First-principles data

WCo₅Pt₆ (space group Cmmm, orthorhombic) by r²SCAN => theoretical energy gap 0.0 eV
Ta₃VIr₂ (space group Fmm2, orthorhombic) by HSE => theoretical energy gap 0.0 eV